At the r²SCAN level, triclinic ZrTi2O6 [P1] shows an electron mass parallel to the a-axis of 3.1 mₑ.
At the r²SCAN level, monoclinic Ca2YbRuO6 [P21/c] shows an electron effective mass perpendicular to the ab plane of 6.8 mₑ, an electron effective mass along the b axis of 34 mₑ and an electron mass parallel to the a-axis of 34 mₑ.
According to r²SCAN, orthorhombic YMoB4 [Pbam] has an electron mass parallel to the a-axis of 0.46 mₑ, an effective mass of electrons along the crystallographic c axis of 0.52 mₑ and an electron effective mass along the b axis of 0.85 mₑ.
At the r²SCAN level, trigonal ordered Cs0.5K1.5CdH4 [P-3m1] shows an in-plane (ab) electron effective mass of 0.84 mₑ and an effective mass of electrons along the crystallographic c axis of 1.3 mₑ.
According to r2SCAN+rVV10, rhombohedral ordered Ga0.8Al0.2Sb [R3m] has an in-plane (ab) electron effective mass of 0.049 mₑ and an effective mass of electrons along the crystallographic c axis of 0.066 mₑ.
At the r²SCAN level, orthorhombic BaAg2SiO4 [I222] shows an electron mass parallel to the a-axis of 0.32 mₑ, an electron effective mass along the b axis of 0.38 mₑ and an effective mass of electrons along the crystallographic c axis of 0.46 mₑ.
According to r2SCAN+rVV10, Cs5LiAs2 [P63/mmc] has an in-plane (ab) electron effective mass of 0.28 mₑ and an effective mass of electrons along the crystallographic c axis of 0.25 mₑ.
At the r2SCAN+rVV10 level, monoclinic C6H12N2O4 [P21] shows an electron m* at 2° relative to the a axis of 1.4 mₑ, an electron effective mass along the b axis of 6.4 mₑ and an effective mass of electrons at an angle of 2° to the normal of the ab plane of 17 mₑ.
At the r²SCAN level, RbCrSe2 [R3m] shows an in-plane (ab) electron effective mass of 0.43 mₑ and an effective mass of electrons along the crystallographic c axis of 0.88 mₑ.
At the r2SCAN+U level, rhombohedral Ni3TiSn2(PO4)6 [R3] shows an in-plane (ab) electron effective mass of 28 mₑ and an effective mass of electrons along the crystallographic c axis of 7.3 mₑ.
At the r2SCAN+U level, TaNbVO6 [P-31c] shows an in-plane (ab) electron effective mass of 2.4 mₑ and an effective mass of electrons along the crystallographic c axis of 1.0 mₑ.
According to r²SCAN, Cs3NaTc2O8 [C2/m] has an electron effective mass along the b axis of 7.4 mₑ, a me* (2° from [001]) of 19 mₑ and an electron mass in a direction 2° away from the perpendicular to the b–c plane of 39 mₑ.